Simulation summary

r2SCAN meta-GGA predicts that Br₄Cs₃LaO [#65] has a magnetic moment per formula unit of 0.00 μB. r2SCAN meta-GGA predicts that Sc2MgIn [Fm-3m] has a magnetic moment of 0.00 μB/formula unit. revPBE predicts that NaO₂V [#12] has a net magnetic moment of 0.00 μB per formula unit. r2SCAN meta-GGA gives Ga₃Ir₂La₃Os [#189] a total spin moment per formula unit of 0.00 μB. rev-vdW-DF2 gives CrO₃Sb [#99] a total magnetic moment of 0.00 μB/formula unit. r²SCAN+rVV10 predicts that BiInPb₃ [#11] has a magnetic moment of 0.00 μB/formula unit. r²SCAN+rVV10 predicts that AgSSb [#62] has a magnetic moment per formula unit of 0.00 μB. PBEsol+SOC predicts that ScRh2CoB [P4/mmm] has a net magnetic moment per formula unit of 0.96 μB. DFT (PBE) predicts that CoFe₂Pt [#47] (remark: another spin order may be lower) has a total spin moment of 7.38 μB per formula unit. r²SCAN+rVV10 gives H₅La₂ [#123] a magnetic moment per formula unit of 0.00 μB. r2SCAN meta-GGA predicts that MoMn7As4 [P4mm] has a magnetic moment of 0.00 μB/formula unit. r²SCAN+rVV10 predicts that BaBi₂Cd [#139] has a total magnetic moment per formula unit of 0.00 μB. r²SCAN+rVV10 gives Na2Nb4O7(SeO3)4 [P-1] a magnetic moment of 0.00 μB per formula unit. HSE06 hybrid DFT predicts that Cl₂Sr [#129] has a magnetic moment per formula unit of 0.00 μB. r2SCAN meta-GGA predicts that Gd3Y2Pt2Sb [I-42m] (remark: the magnetic order is undecided) has a magnetic moment of 22.73 μB/formula unit. r²SCAN+rVV10 gives TiGe2O6 [P42/mnm] a magnetic moment per formula unit of 0.00 μB.